SrAgSb (P63/mmc); r2SCAN+rVV10; energy above the ground-state hull 0.0 meV atom⁻¹; cohesion energy 3.51 eV/atom; ρ 6.27 g cm⁻³; formation energy with SOC -0.870 eV/atom
beta-zinc(II) oxalate; r2SCAN; energy above the ground-state hull 81 meV atom⁻¹; cohesion energy 5.34 eV/atom; ρ 3.50 g cm⁻³
rhombohedral Li3Sc3GeS8 (R-3m); r2SCAN; energy above the ground-state hull 56 meV atom⁻¹; cohesion energy 4.60 eV/atom; ρ 2.85 g cm⁻³
monoclinic TlBiCd2O6 (P21/c); r2SCAN; energy above the ground-state hull 21 meV atom⁻¹; cohesion energy 3.39 eV/atom; ρ 9.04 g cm⁻³; formation energy with SOC -0.977 eV/atom
KVCl2F (P4/mmm); r2SCAN+U; energy above the ground-state hull 40 meV atom⁻¹; ρ 2.86 g cm⁻³
rhombohedral TlIn2NpBr6 (R3); r2SCAN+rVV10; energy above the ground-state hull 81 meV atom⁻¹; cohesion energy 3.35 eV/atom; ρ 5.35 g cm⁻³; formation energy with SOC -1.156 eV/atom
orthorhombic CaInBr3 (Cmcm); r2SCAN+rVV10; energy above the ground-state hull 0.0 meV atom⁻¹; cohesion energy 3.54 eV/atom; ρ 4.13 g cm⁻³
CsYI4 (C2/c); r2SCAN+rVV10; energy above the ground-state hull 70 meV atom⁻¹; cohesion energy 3.46 eV/atom; ρ 3.54 g cm⁻³; formation energy with SOC -1.621 eV/atom
monoclinic AcTiO2N (P21); r2SCAN; energy above the ground-state hull 0.0 meV atom⁻¹; cohesion energy 6.72 eV/atom; ρ 8.26 g cm⁻³; formation energy with SOC -2.976 eV/atom
orthorhombic C2H3N5O2 (P212121); r2SCAN+rVV10; energy above the ground-state hull 576 meV atom⁻¹; cohesion energy 4.30 eV/atom; ρ 1.94 g cm⁻³
monoclinic CsTi2Cl7 (P2/c); r2SCAN+U+rVV10; energy above the ground-state hull 0.0 meV atom⁻¹; ρ 3.06 g cm⁻³
monoclinic Ca5MnP4 (Cm); r2SCAN; energy above the ground-state hull 39 meV atom⁻¹; cohesion energy 3.93 eV/atom; ρ 2.60 g cm⁻³
Li5InSe4 (Pmmn); r2SCAN; energy above the ground-state hull 29 meV atom⁻¹; cohesion energy 3.29 eV/atom; ρ 3.48 g cm⁻³
Tl2MnZr2Te6 (C2/m); r2SCAN+rVV10; energy above the ground-state hull 31 meV atom⁻¹; cohesion energy 3.95 eV/atom; ρ 6.55 g cm⁻³; formation energy with SOC -0.721 eV/atom
CsNa2I3 (Immm); r2SCAN+rVV10; energy above the ground-state hull 37 meV atom⁻¹; cohesion energy 2.78 eV/atom; ρ 3.73 g cm⁻³; formation energy with SOC -1.531 eV/atom
monoclinic Rb2HfBr4Cl2 (C2/m); r2SCAN+rVV10; energy above the ground-state hull 1 meV atom⁻¹; cohesion energy 3.91 eV/atom; ρ 4.36 g cm⁻³; formation energy with SOC -2.025 eV/atom